Calculated properties

- cesium sodium vanadium oxide Cs2NaVO4 (P21/m, #11): r2SCAN+rVV10 r2SCAN Boltzmann-transport lattice thermal conductivity κl along the best-conducting direction at room temperature 1.15 W m-1 K-1
- Cs3Al3OSe4S (P-1, #2), temperature: 300: r2SCAN meta-GGA r2SCAN Boltzmann-transport lattice thermal conductivity κl along the best-conducting direction at room temperature 0.71 W m-1 K-1, directionally averaged lattice thermal conductivity κl at room temperature for a monoisotopic composition (Peierls–Boltzmann equation, r2SCAN) 0.38 W m-1 K-1, 4ph scattering rate Γ_4ph normalised by the total rate for heat-carrying modes at room temperature (BTE with r2SCAN force constants) 17.0 %, phonon mean free path at 50% cumulative lattice thermal conductivity at room temperature (BTE, r2SCAN) 2.5 nm, lattice thermal conductivity along the a axis at room temperature from the Boltzmann transport equation with r2SCAN 0.22 W m-1 K-1, κ_lat,b (300 K, BTE, r2SCAN) 0.31 W m-1 K-1